## LiAl2F7 (C2/c)
r2SCAN meta-GGA results
magnetic moment: 0.00 μB/formula unit

## CdNiS2 (R3m)
r2SCAN meta-GGA results
remark: another spin order may be lower
magnetic moment: 1.77 μB/formula unit

## blue bronze K3Mo10O30
vdW-DF-cx results
magnetic moment: 0.00 μB/formula unit

## UAs2 (P4/nmm)
r2SCAN meta-GGA results
remark: other calculations of this phase find no net moment
magnetic moment: 1.83 μB/formula unit

## PuMg2Bi2 (P-3m1)
r2SCAN+rVV10 results
magnetic moment: 6.0 μB/formula unit

## Fr2Nd2MgCdPo6 (P21/m)
r2SCAN+rVV10 results
remark: 4f moments left out
magnetic moment: 0.00 μB/formula unit

## FeCo2NiPd4 (Pm, monoclinic)
vdW-DF-cx results
remark: another spin order may be lower
magnetic moment: 8.45 μB/formula unit

## CoPt2Ni8 (C2/m)
HSE06 hybrid DFT results
remark: another spin order may be lower
magnetic moment: 9.64 μB/formula unit

## Mn3Pd4Pb (P4/mmm, tetragonal)
r2SCAN meta-GGA results
magnetic moment: 0.00 μB/formula unit

## MnFePtNi (P4mm, tetragonal)
DFT (PBEsol) results
remark: doubtful
magnetic moment: 0.00 μB/formula unit

## CaSc2S4 (Pnma, orthorhombic)
r2SCAN meta-GGA results
magnetic moment: 0.00 μB/formula unit

## monoclinic cadmium orthotellurate
r2SCAN+rVV10 results
magnetic moment: 0.00 μB/formula unit